We ran SevenNet-l3i5 (machine-learned potential) on V6FeAu in Pm-3 and found that its unit cell volume (Z = 1) is 108.4 Å³.